Calculated properties

We ran r2SCAN+rVV10 on monoclinic LiV2Mo2O12As (P2_1/c) and found that its volume is 14.0 Å³ per atom. We ran GGA-PBEsol on Ge3C (P3m1) and found that its lowest zone-center optical phonon frequency (negative if imaginary) is -371.2 1/cm. We ran r2SCAN with HSE06 band edges on a Li atom occupying a Sr lattice site in triclinic Sr3Ge2B6O16 (P-1) (site 1a at 0 0 0) (remark: further charges may be stable) and found that its number of unpaired electrons in the 0 charge state is 1 and its number of unpaired electrons in the -1 charge state is 0.00. When the bcc Mo(110)/orthorhombic NdRhO3(100) interface is calculated with r2SCAN+rVV10 (remark: this method failed a lab check: work of separation), the W_sep is 4.10 J/m^2. When tetragonal Ni8V (I4/mmm) is calculated with r²SCAN, the V magnetic moment is -0.42 μ_B. We ran SOGGA on TiNb2C2 (Immm) and found that its electronic density of states near the Fermi level (within about 0.2 eV) is 0.470 states/eV per atom. When tetragonal AuRh2Y3 (P4/mmm) is calculated with GGA-PBEsol, the lowest zone-center optical phonon frequency (negative if imaginary) is 53.12 1/cm. We ran r²SCAN on orthorhombic AuSc2 (Pnma) and found that its elastic shear modulus is 36.1 GPa, its Young's modulus is 95.6 GPa, its Poisson ratio (ν) is 0.32, its density ρ is 7.47 g/cc, its bulk modulus B is 89.3 GPa and its universal anisotropy index A^U is 0.67. We ran HSE06 + SOC on free holes in orthorhombic ScOCl (Pmmn) and found that its 300 K Seebeck coefficient when doped to 1e+18 carriers per cubic centimeter is 693 μV/K, its 300 K Seebeck coefficient when doped to 1e+19 carriers per cubic centimeter is 495 μV/K, its 300 K Seebeck coefficient when doped to 1e+20 carriers per cubic centimeter is 304 μV/K and its 300 K Seebeck coefficient when doped to 1e+21 carriers per cubic centimeter is 136 μV/K. When orthorhombic TaCu3S4 (Pmn2_1) is calculated with r²SCAN, the effective electron mass in the b direction is 1.5 m0, the m_e*[001] is 1.5 m0 and the effective mass of electrons along the crystallographic a axis is 4.2 m0. When ZrTi3N4 (Cmmm) is calculated with anisotropic Eliashberg theory in PBEsol, the anisotropic Eliashberg T_c is 10.5 K. When monoclinic Pt2FeV2 (C2/m) is calculated with r²SCAN, the volume is 14.1 Å³ per atom. We ran r²SCAN on wurtzite MgSe (P63mc) (+2.4% biaxial strain in the (11-20) plane) and found that its lowest zone-center optical phonon frequency (negative if imaginary) is 60.10 1/cm, its Tr(κ_L)/3 at 300 K is 24.72 W m⁻¹ K⁻¹, its phonon thermal conductivity perpendicular to the c-axis at 300 K is 24.16 W m⁻¹ K⁻¹, its c-axis component of the lattice thermal conductivity tensor at 300 K is 25.84 W m⁻¹ K⁻¹ and its average lattice thermal conductivity of the isotopically pure crystal at 300 K is 27.32 W m⁻¹ K⁻¹. We ran r²SCAN on monoclinic SnInPd6Ba2 (C2/m) and found that its bare conduction-electron plasma energy E_p is 3.04 eV, its lowest bare plasma energy over all polarisations is 2.54 eV, its lowest plasmon energy ħω_pl is 8.67 eV, its solar absorptance α_s (opaque) is 46 %, its visible light transmittance of a 10 nm film is 25 % and its hyperbolic window width is 0.00 eV. When tetragonal In5PdSr (P4/mmm) is calculated with r²SCAN, the optical reflectivity R at 450 nm is 71 %, the optical reflectivity R at 550 nm is 72 %, the optical reflectivity R at 633 nm is 75 % and the optical reflectivity R at 650 nm is 75 %. We ran r²SCAN on Re2C (P63/mmc) and found that its elastic modulus c11 is 768 GPa, its elastic modulus c12 is 235 GPa, its elastic modulus c13 is 211 GPa, its elastic modulus c33 is 996 GPa and its elastic modulus c44 is 266 GPa. When LaSn3 on a diamond(110) substrate is calculated with r²SCAN, the energy per unit interface area is 4.22 J/m^2. We ran r2SCAN+U on rhombohedral SnCr2CdO6 (R3) and found that its electron effective mass m_n* (density of states) is 0.45 m0, its N_C (300 K) is 7.5e+18 per cm³, its gap to the next-higher conduction band in the same spin channel is 0.58 eV, its hole effective mass m_p* is 11 m0, its hole DOS effective mass is 15 m0 and its N_V (300 K) is 1.5e+21 per cm³. When tetragonal YbB2C (P4_2/mbc) is calculated with r²SCAN, the N(E_F) with SOC is 0.70 per eV per atom. We ran r²SCAN on orthorhombic In5TaZr6 (Cmmm) and found that its optical reflectivity R at 450 nm is 50 %, its optical reflectivity R at 550 nm is 52 %, its optical reflectivity R at 633 nm is 52 % and its optical reflectivity R at 650 nm is 52 %. When orthorhombic SnIn5Mg6 (Cmmm) is calculated with r²SCAN, the bare plasma frequency ω_pl is 7.94 eV, the root mean square (RMS) electron velocity on the Fermi surface is 12.4 ×10⁵ m/s, the ρ_0 × λ is 10.3 ×10⁻¹⁶ Ω m², the min. plasma freq. is 7.67 eV, the largest principal plasma frequency is 8.28 eV and the ρ_0λ along the best axis is 9.74 ×10⁻¹⁶ Ω m². We ran r²SCAN on cubic PdZr16As15 (Im-3m) and found that its ΔH_f is -1.23 eV/atom. We ran LDA (VWN) on monoclinic Ni4Au3 (C2/m) (no spin) and found that its electronic density of states near the Fermi level (within about 0.4 eV) is 1.953 states/eV per atom. We ran r²SCAN on Y6MnSn2 (P-62m) and found that its unit-cell edge length a is 8.292 angstrom, its unit-cell edge length c is 4.332 angstrom, its density ρ is 5.316 g/cc, its nearest-neighbor distance averaged over all atoms is 3.140 angstrom and its smallest interatomic separation is 2.985 angstrom. When trigonal CoGdTeO6 (P-31c) is calculated with r2SCAN+U, the N_V (300 K) is 1.2e+21 per cm³, the E(VB) − E(VB−1) in the spin channel of the valence-band maximum is 0.00 eV and the energy distance to the opposite-spin VBM is 0.03 eV. We ran GGA-PBEsol on orthorhombic VTl3O4 (Imm2) and found that its polycrystalline shear modulus in the Voigt-Reuss-Hill approximation is 10.88 GPa, its polycrystalline Young's modulus (Hill) is 28.68 GPa, its VRH Poisson's ratio is 0.318, its v_L (polycrystal) is 2.269 km s⁻¹ and its shear sound speed (polycrystalline) is 1.171 km s⁻¹. We ran r²SCAN on rhombohedral IrNb3P6O24 (R3) and found that its bulk modulus K is 62 GPa. When tetragonal MgNa2SiS4 (I-42m) (on the lattice of Na2MgGeS4) is calculated with PET-MAD-S 1.6+D3(BJ) (machine-learned potential), the bulk modulus K is 34 GPa. When orthorhombic Sn2In3Ag (Cmmm) is calculated with r²SCAN, the interband ε_2 at 0.5 eV is 129, the interband ε_2 at 0.75 eV is 113, the interband ε_2 at 1 eV is 73, the interband ε_2 at 1.25 eV is 53, the interband ε_2 at 1.5 eV is 46 and the interband ε_2 at 2 eV is 21. We ran r²SCAN on tetragonal Pd2Ca4SrSb (I4/mcm) (no spin) and found that its ΔH_f is -0.74 eV/atom. When Na2Al2O(BO3)2 (Cc) is calculated with r²SCAN, the E_hull is 7 meV per atom, the energy of cohesion is 5.98 eV/atom and the density ρ is 2.59 g/cc. In experiments on Na2Al2O(BO3)2 (trigonal, P-31c), the density is 2.532 g/cm³ (powder, calculated from X-ray cell, X-ray Rietveld refinement). When orthorhombic RhPdO3 (Cmmm) is calculated with r²SCAN, the interband ε_2 at 0.5 eV is 29, the interband ε_2 at 0.75 eV is 16, the interband ε_2 at 1 eV is 7.6, the interband ε_2 at 1.25 eV is 6.5, the interband ε_2 at 1.5 eV is 5.4 and the interband ε_2 at 2 eV is 8.4.